DFT results

TaMo2 (I4/mmm) | EAM (force field) | Hill-averaged shear modulus G_H 100.1 GPa | isotropic Young's modulus in the Voigt–Reuss–Hill (VRH) scheme 263.4 GPa | elastic stiffness coefficient c11 360.5 GPa | elastic stiffness coefficient c12 176.8 GPa | elastic stiffness coefficient c13 174.3 GPa | elastic stiffness coefficient c33 370.9 GPa